crystal	space group	functional	cell volume (14 atoms) [Å³]	volume per atom [Å³]
SrTlAlSe4	P4/nbm	r2SCAN	416.5	29.75